| compound | symmetry | system | theory | mean absolute spin magnetic moment within Cr atomic spheres [μ_B] |
|---|---|---|---|---|
| W0.75Cr0.25Te2 | P63/mmc, No. 194 | random alloy | r2SCAN+rVV10 | 2.51 |